Calculated properties

- Ba₂InPPd₆ [R-3m]: r2SCAN meta-GGA interband ε2 (3 eV) 9.2, interband ε2 (5 eV) 4.6